Simulation summary

Compound & Space group & System & Theory & Remark & Result \\
\hline
SrGaP & P4/nmm, #129 & - & DFT-LDA & - & lowest zone-center optical phonon frequency (negative if imaginary) -56.42 cm⁻¹ \\
LaMg$_{2}$In & F$\bar{4}$3m, #216 & - & DFT (r2SCAN) & - & shortest La–In distance 3.24 angstrom; shortest Mg–Mg distance 3.24 angstrom \\
Tl$_{9}$SmTe$_{6}$ & I4/m, #87 & - & r2SCAN+rVV10 & - & shear modulus G 16.0 GPa; Young's modulus (Y) 41.0 GPa; Poisson's ratio ν 0.28; density 8.77 g/cc; bulk modulus under hydrostatic loading 30.7 GPa; universal anisotropy index A^U 0.04 \\
NiIn2TiO6 & R3 & - & hybrid DFT (HSE06) & - & theoretical bandgap energy 3.86 eV \\
K$_{2}$ScSi$_{4}$O$_{10}$F & I4/m, #87 & valence-band holes & HSE06 + spin-orbit coupling & - & thermopower S with 1e+18 carriers/cm³ at 300 K 682 μV/K; thermopower S with 1e+19 carriers/cm³ at 300 K 483 μV/K; thermopower S with 1e+20 carriers/cm³ at 300 K 287 μV/K; thermopower S with 1e+21 carriers/cm³ at 300 K 101 μV/K \\
Ga4Al3N5P2 & Cm & - & PET-MAD-S 1.6 (machine-learned potential) & - & Debye temperature from elastic constants 601.2 K \\
PrP$_{5}$ & P2$_{1}$/m, #11 & negative charge carriers (e⁻) & r2SCAN + spin-orbit coupling & The undoped crystal's own electrons and holes change the coefficient by 10 μV/K or more up to 10¹⁸ per cm³ at 300 K, up to 10¹⁹ at 600 K and up to 10²⁰ at 900 K, and the second set's often at heavier doping and lower temperature too. Those values hang on the gap, and on giving electrons and holes the same relaxation time. r2SCAN usually makes a gap too narrow. In the DFT code and without spin-orbit coupling, HSE06 gives these bands a gap of 0.53 eV & (S²σ/τ)_max at T = 300 K 3.4 ×10¹⁰ W/(m K² s); (S²σ/τ)_max at T = 600 K 9.9 ×10¹⁰ W/(m K² s); (S²σ/τ)_max at T = 900 K 19 ×10¹⁰ W/(m K² s) \\
Cs$_{2}$CrPu$_{3}$O$_{12}$ & R$\bar{3}$m, #166 & - & DFT (r2SCAN) & - & CBM effective mass 3.60 mₑ \\
AlBS3 & Cmc21 & - & r2SCAN and r2SCAN+rVV10 & - & max. polar LO freq. 787 cm⁻¹ \\
LuAl$_{3}$C$_{3}$ & P6$_{3}$/mmc, #194 & - & r2SCAN shifted to the HSE06 gap & - & long-wavelength refractive index 2.99; ε$_{inf}$ 8.93; refractive index at a wavelength of 589 nm 3.59; long-wavelength birefringence 0.116; birefringence (λ = 589 nm) 0.101; absorption threshold for vertical transitions at α = 1 μm⁻¹ 2.01 eV \\
Zr4CoGa12 & Im-3m & - & DFT (r2SCAN) & - & ΔH$_{f}$ -0.44 eV/atom \\
FeTaO4 & Pnc2 & - & r2SCAN+U & - & compression modulus 207 GPa \\